Computed values

ScY2AlN4 (R-3m, No. 166) / LDA / conventional cell volume (hexagonal axes): 283.0 Å³ / number of formula units Z: 3
LaNi4Ag (F-43m, No. 216) / PET-OMat-S (machine-learned potential) / conventional cell volume: 361.6 Å³ / number of formula units Z: 4 / volume per atom: 15.07 Å³
Mg2Sc7InZrTe14Se2 (R3m, No. 160) / r²SCAN / cell volume (hexagonal axes, 81 atoms): 2547 Å³
Ra2ZrTiO6 (Fm-3m, No. 225) / PBEsol / volume of the unit cell: 558.0 Å³ / number of formula units Z: 4 / volume per atom: 13.95 Å³
La2ZnO4 (I4/mmm) / r²SCAN / unit-cell volume (Z = 2): 205.0 Å³
TaSSe (R3m, No. 160) / r²SCAN+D3(BJ) / unit-cell volume (hexagonal axes): 186.1 Å³ / number of formula units Z: 3 / volume per atom: 20.68 Å³
In5Sb4Bi (R3m, No. 160) / PBEsol / volume of the conventional unit cell (hexagonal axes): 1059 Å³ / number of atoms in the cell: 30
Ni3S4 (C2/m, No. 12) / r²SCAN / cell volume (14 atoms): 200.6 Å³
LiMgZrAu (F-43m, No. 216) / PET-MAD-S 1.6 (machine-learned potential) / volume of the unit cell (16 atoms): 289.1 Å³
Ba9SnO10 (P21, No. 4) / PBEsol / cell volume V: 818.8 Å³ / number of formula units Z: 2
Nb3AlCN (P-3m1, No. 164) / r²SCAN / volume of the conventional unit cell (Z = 2): 159.3 Å³
Gd3(BO3)2F3 (C2/c) / r²SCAN / unit cell volume: 647.9 Å³ / number of atoms in the cell: 56
Lu2PtAl3 (R-3m, No. 166) / PBEsol / cell volume (hexagonal axes): 325.6 Å³ / number of atoms in the cell: 18
portlandite (Ca(OH)2) / revTPSS / volume of the conventional unit cell: 55.15 Å³ / number of formula units Z: 1 / volume per atom: 11.03 Å³
Sr3Co(CN)3 (P63/m, No. 176) / r²SCAN / unit-cell volume (20 atoms): 351.6 Å³
CdIn2S4 (I-4, No. 82) / PET-OMAD-S (machine-learned potential) / conventional cell volume: 354.1 Å³ / number of atoms in the cell: 14
LaNiO3 (P63/mmc, No. 194) / r²SCAN / cell volume (Z = 4): 225.8 Å³ / volume per atom: 11.29 Å³
rhombohedral As2Te3 / rVV10 (remark: doubtful: two programs disagree under rVV10) / unit cell volume (hexagonal axes, 15 atoms): 436.7 Å³ / volume per atom: 29.12 Å³
Y2ZnIn (Amm2, No. 38) / r²SCAN / unit-cell volume: 205.8 Å³ / number of formula units Z: 2
anticotunnite Li2S / PBEsol / cell volume V (Z = 4): 168.3 Å³
AgTeF6 (Fm-3m, No. 225) / MS-B86bl / volume of the conventional unit cell: 666.5 Å³ / number of atoms in the cell: 32
Eu6IO12 (R-3, No. 148) / r²SCAN / unit cell volume (hexagonal axes, Z = 3): 837.9 Å³
RhAl5 (P-62m) / r²SCAN+rVV10 / cell volume: 88.77 Å³ / number of atoms in the cell: 6
MnP-type PdSi / PBEsol / unit-cell volume (Z = 4): 116.3 Å³
CuGeF6 (P-1) / HSE06 / unit cell volume (Z = 1): 100.0 Å³
Ga4AlP2N2Sb (Imm2, No. 44) / r²SCAN-L / unit-cell volume: 348.4 Å³ / number of formula units Z: 2 / volume per atom: 17.42 Å³
In3AlAs3Sb (Pmm2, No. 25) / PBEsol / unit cell volume: 227.1 Å³ / number of formula units Z: 1
SrGeO4H2 (I-42d, No. 122) / HSE06 / cell volume V: 362.9 Å³ / number of atoms in the cell: 32
TaWN2 (P-6m2, No. 187) / LDA / unit-cell volume (Z = 1): 40.66 Å³
luzonite AlGa3As4 / PET-OMAD-S (machine-learned potential) / unit cell volume: 182.3 Å³ / number of formula units Z: 1
GaAlN2 (P3m1, No. 156) / SevenNet-0 (machine-learned potential) / cell volume V: 44.65 Å³ / number of formula units Z: 1
Fe2GaGe (Fm-3m, No. 225) / r²SCAN / unit cell volume: 184.4 Å³ / number of formula units Z: 4 / volume per atom: 11.53 Å³